Computed values

crystal & symmetry & system & method & remark & result \\
\hline
zinc-blende ZnSe & F-43m & N on Se's site next to a vacancy of Zn & HSE06 & the host may rearrange around N_Se–v_Zn(0); N_Se–v_Zn can rearrange into a lower defect & metastable transition level above valence band (0/-1) 0.72 eV; metastable transition level below conduction band (0/-1) 1.69 eV \\
wurtzite AlN & #186 & Ge on the Al site next to Ti on the Al site (Ge$_{\mathrm{Al}}$–Ti$_{\mathrm{Al}}$) & PBE0 & - & metastable transition level above valence band (+1/0) 4.80 eV; metastable transition level above valence band (0/-1) 4.81 eV \\